Formula, Symmetry, Theory, Result
Li1 Na1 S2, P63/mmc, PET-OMAD-S (machine-learned potential), cell volume (8 atoms) 152.2 Å³
I1 In1, Cmcm, PBEsol, conventional cell volume (Z = 4) 276.8 Å³
RbBC4N4, I41/a, r2SCAN, unit cell volume 742.0 Å³; number of atoms in the cell 40
Ga3In2P4Sb, Imm2, HSE12s, unit cell volume 479.0 Å³; number of formula units Z 2; volume per atom 23.95 Å³